First-principles data

Q: What does r²SCAN+rVV10 give for the MgSiN2(100)–Ru(0001) interface (remark: this method failed its lab check)?
A: The work of separation W_sep is 2.63 J/m², the work of adhesion (limited to the metal's work of cohesion) is 2.63 J/m² and the Young's contact angle is 101 °.